First-principles data

Hole transport in Ag2BeSiS4 (space group I-4) was studied in r2SCAN+SOC, where its peak thermoelectric power factor per relaxation time at 300 K equals 25 ×10¹⁰ W/(m K² s), its peak thermoelectric power factor per relaxation time at 600 K equals 47 ×10¹⁰ W/(m K² s) and its peak thermoelectric power factor per relaxation time at 900 K equals 54 ×10¹⁰ W/(m K² s). Electron carriers in MgHg2CdSe4 (space group I-42m) was studied in r2SCAN+SOC (remark: The undoped crystal's own electrons and holes change the coefficient by 10 μV/K or more up to 10¹⁸ per cm³ at 900 K, and the second set's often at heavier doping and lower temperature too. Those values hang on the gap, and on giving electrons and holes the same relaxation time. r2SCAN usually makes a gap too narrow. HSE06 gives these bands a gap of 1.03 eV), where its peak thermoelectric power factor per relaxation time at 300 K equals 1.1 ×10¹⁰ W/(m K² s), its peak thermoelectric power factor per relaxation time at 600 K equals 2.9 ×10¹⁰ W/(m K² s) and its peak thermoelectric power factor per relaxation time at 900 K equals 5.4 ×10¹⁰ W/(m K² s). Hole transport in MgIn2SnO6 (space group R3) was studied in HSE06+SOC, where its peak thermoelectric power factor per relaxation time at 300 K equals 23 ×10¹⁰ W/(m K² s), its peak thermoelectric power factor per relaxation time at 600 K equals 32 ×10¹⁰ W/(m K² s) and its peak thermoelectric power factor per relaxation time at 900 K equals 32 ×10¹⁰ W/(m K² s). Within HSE06+SOC, hole transport in Ba2Ca2P2O (space group I4/mmm) is found to have a maximum power factor divided by relaxation time at 300 K with a Seebeck coefficient magnitude of at least 100 μV/K of 5.6 ×10¹⁰ W/(m K² s). Electron carriers in CaPt3O6 (space group Cmmm) was studied in r2SCAN+SOC (remark: The undoped crystal's own electrons and holes change the coefficient by 10 μV/K or more up to 10¹⁹ per cm³ at 300 K, up to 10²⁰ at 600 K and up to 10²¹ at 900 K, and the second set's often at heavier doping and lower temperature too. Those values, of which some even have their sign reversed, hang on the gap, and on giving electrons and holes the same relaxation time. r2SCAN usually makes a gap too narrow. HSE06 gives these bands a gap of 1.02 eV), where its peak thermoelectric power factor per relaxation time at 300 K equals 7.2 ×10¹⁰ W/(m K² s), its peak thermoelectric power factor per relaxation time at 600 K equals 25 ×10¹⁰ W/(m K² s) and its peak thermoelectric power factor per relaxation time at 900 K equals 35 ×10¹⁰ W/(m K² s). Hole transport in AgGaTeSe (space group I212121) was studied in r2SCAN+SOC (remark: The undoped crystal's own electrons and holes change the coefficient by 10 μV/K or more up to 10¹⁸ per cm³ at 900 K, and the second set's often at heavier doping and lower temperature too. Those values hang on the gap, and on giving electrons and holes the same relaxation time. r2SCAN usually makes a gap too narrow. HSE06 gives these bands a gap of 1.18 eV), where its maximum power factor divided by relaxation time at 300 K with a Seebeck coefficient magnitude of at least 100 μV/K equals 6.2 ×10¹⁰ W/(m K² s). Within HSE06+SOC, electron carriers in palladium selenite (PdSeO3) (space group C2/m) is found to have a peak thermoelectric power factor per relaxation time at 300 K of 7.7 ×10¹⁰ W/(m K² s), a peak thermoelectric power factor per relaxation time at 600 K of 17 ×10¹⁰ W/(m K² s) and a peak thermoelectric power factor per relaxation time at 900 K of 25 ×10¹⁰ W/(m K² s). Within r2SCAN+SOC, electrons in HfNBr (space group Pmmn) is found to have a peak thermoelectric power factor per relaxation time at 300 K of 6.7 ×10¹⁰ W/(m K² s), a peak thermoelectric power factor per relaxation time at 600 K of 13 ×10¹⁰ W/(m K² s) and a peak thermoelectric power factor per relaxation time at 900 K of 18 ×10¹⁰ W/(m K² s).